DFT results

At the r2SCAN level, Ca<sub>2</sub>MgAu<sub>2</sub> (space group P4/mbm, No. 127) shows a width of hyperbolic range of 0.00 eV and a mean interband ε2 from 800 to 2500 nm of 30.
At the r2SCAN level, Y<sub>2</sub>NiRh<sub>2</sub>Si<sub>3</sub> (space group Amm2, No. 38) shows a width of hyperbolic range of 0.00 eV and a mean interband ε2 from 800 to 2500 nm of 32.
At the r2SCAN level, LaNi<sub>3</sub>Zn<sub>9</sub> (space group C2/m, No. 12) shows a width of hyperbolic range of 0.00 eV and a mean interband ε2 from 800 to 2500 nm of 49.
At the r²SCAN+rVV10 level, Ba2SbS3 (space group Immm) shows a width of hyperbolic range of 1.22 eV and a mean interband ε2 from 800 to 2500 nm of 4.7.
At the r2SCAN level, hexagonal Laves phase CaMg<sub>2</sub> shows a width of hyperbolic range of 0.00 eV and a mean interband ε2 from 800 to 2500 nm of 43.
At the r2SCAN level, Ag2Zn7Ga2 (space group C2/m) shows a width of hyperbolic range of 0.00 eV and a mean interband ε2 from 800 to 2500 nm of 61.
At the r2SCAN level, CaSn<sub>5</sub> (space group Immm, No. 71) shows a width of hyperbolic range of 0.00 eV and a mean interband ε2 from 800 to 2500 nm of 65.
At the r2SCAN level, Ca<sub>3</sub>Zn<sub>2</sub>In (space group P4/mmm, No. 123) shows a width of hyperbolic range of 0.00 eV and a mean interband ε2 from 800 to 2500 nm of 15.
According to r2SCAN, Ta<sub>3</sub>Mo<sub>5</sub> (space group P2/m, No. 10) has a width of hyperbolic range of 0.00 eV and a mean interband ε2 from 800 to 2500 nm of 44.
According to r2SCAN, Pd<sub>4</sub>CuIn<sub>3</sub> (space group P4/mmm, No. 123) has a width of hyperbolic range of 0.00 eV and a mean interband ε2 from 800 to 2500 nm of 27.
At the r2SCAN level, RhZnIn (space group Cmcm, No. 63) shows a width of hyperbolic range of 0.00 eV and a mean interband ε2 from 800 to 2500 nm of 24.
At the r2SCAN level, SrCaMg<sub>2</sub>Ag<sub>4</sub> (space group R-3m, No. 166) shows a width of hyperbolic range of 0.00 eV and a mean interband ε2 from 800 to 2500 nm of 22.
According to r2SCAN, ZrTa14Nb (space group Cmmm) has a width of hyperbolic range of 0.00 eV and a mean interband ε2 from 800 to 2500 nm of 15.
According to r2SCAN, Ca<sub>2</sub>MgZn (space group P4/mmm, No. 123) has a width of hyperbolic range of 0.00 eV and a mean interband ε2 from 800 to 2500 nm of 17.
At the r2SCAN level, Sr<sub>4</sub>Tl<sub>2</sub>N (space group I4<sub>1</sub>/amd, No. 141) shows a width of hyperbolic range of 0.17 eV and a mean interband ε2 from 800 to 2500 nm of 15.
According to r2SCAN, LiPdGa (space group P-3m1, No. 164) has a width of hyperbolic range of 0.00 eV and a mean interband ε2 from 800 to 2500 nm of 16.
According to r2SCAN, Ni<sub>5</sub>AgGa<sub>4</sub> (space group P4/mmm, No. 123) has a width of hyperbolic range of 0.00 eV and a mean interband ε2 from 800 to 2500 nm of 18.
According to r2SCAN, NiPd<sub>3</sub>Zn<sub>4</sub> (space group I4/mmm, No. 139) has a width of hyperbolic range of 0.00 eV and a mean interband ε2 from 800 to 2500 nm of 16.
At the r²SCAN+rVV10 level, Ba<sub>7</sub>Bi<sub>2</sub>SbO<sub>2</sub> (space group I4/mmm, No. 139) shows a width of hyperbolic range of 0.04 eV and a mean interband ε2 from 800 to 2500 nm of 3.4.
At the r2SCAN level, CrCo<sub>3</sub> (space group Pmmn, No. 59) shows a width of hyperbolic range of 0.00 eV and a mean interband ε2 from 800 to 2500 nm of 49.
According to r²SCAN+rVV10, AgNiTe<sub>4</sub> (space group P2/m, No. 10) has a width of hyperbolic range of 0.00 eV and a mean interband ε2 from 800 to 2500 nm of 54.
According to r2SCAN, Y<sub>2</sub>Cu<sub>4</sub>Ga<sub>3</sub>Al (space group P-4m2, No. 115) has a width of hyperbolic range of 0.00 eV and a mean interband ε2 from 800 to 2500 nm of 29.
According to r2SCAN, Ca<sub>2</sub>Pt<sub>4</sub>AlSn<sub>3</sub> (space group P-4m2, No. 115) has a width of hyperbolic range of 0.00 eV and a mean interband ε2 from 800 to 2500 nm of 41.
According to r2SCAN, Ti2PtGa (space group P4/mmm) has a width of hyperbolic range of 0.00 eV and a mean interband ε2 from 800 to 2500 nm of 50.